MS-B86bl run on Fe₃Cr (Pm3̄n) (remark: doubtful) finished: net spin moment = 1.4 μ_B/atom
rMS-RPBEl run on ZnNiBaF₆ (P312) finished: net spin moment = 0.2 μ_B/atom